According to lab measurements, LaTe (NaCl structure, Fm-3m, Z = 4, X-ray powder diffraction) has a unit cell volume of 264.6 Å³.